## Li2TiSiO5 [P4/nmm]
DFT (PBEsol) results
net magnetic moment μ: 0.00 Bohr magnetons per atom